Crystal  Space group  Theory  Minimum vertical gap from one-shot GW before the excitonic correction [eV]
cubic scandium(III) oxide  Ia-3, #206  G₀W₀@r²SCAN  6.49